Calculated properties

Formula	Space group	Case	Theory	Remark	Result
RbFeNbS3	P21/m	-	r2SCAN meta-GGA	-	4p orbital population per Rb atom (occupied states) 6.0; mean energy of the filled rubidium 4p states measured from the valence band edge -11.87 eV; 3d orbital population per Fe atom (occupied states) 6.6; mean energy of the filled iron 3d states measured from the valence band edge -2.85 eV; 4d orbital population per Nb atom (occupied states) 4.0; 3p orbital population per S atom (occupied states) 4.7
Cs2Hg2UBr6	C2/m	-	r2SCAN+rVV10	-	electron mass in a direction 15° away from the perpendicular to the b–c plane 17 m_e; me* along b 18 m_e
Sr3GdSb3	Cc	-	r2SCAN+rVV10 shifted to the HSE06 gap	-	calculated blueshift of the absorption onset from the bandgap 0.24 eV; threshold energy for direct absorption of 10 per micrometer 1.66 eV; direct contribution to the absorption coefficient at 589 nm 27 per μm; theoretical maximum power conversion efficiency of a 0.5 μm thick solar cell from direct absorption 25.3 %
IrSb2	P21/c	electron carriers	r2SCAN + SOC	The undoped crystal's own electrons and holes change the coefficient by 10 μV/K or more up to 10¹⁸ per cm³ at 600 K and up to 10²⁰ at 900 K, and the second set's often at heavier doping and lower temperature too. Those values, of which some even have their sign reversed, hang on the gap, and on giving electrons and holes the same relaxation time. HSE06 gives these bands a gap of 0.81 eV	Seebeck coefficient S at T = 900 K and doping concentration 1e+18 cm⁻³ 91 μV/K; Seebeck coefficient S at T = 900 K and doping concentration 1e+19 cm⁻³ -138 μV/K; Seebeck coefficient S at T = 900 K and doping concentration 1e+20 cm⁻³ -345 μV/K; Seebeck coefficient S at T = 900 K and doping concentration 1e+21 cm⁻³ -164 μV/K